DFT results

## Pt$_2$In (space group P6$_3$/mmc), keeping the Ni$_2$In lattice
PBEsol+SOC results
computed bandgap energy: 0.00 eV

## Sr$_3$Cr$_2$O$_8$ (space group R$\bar{3}$m)
PBE+U results
high-frequency dielectric constant: 4.94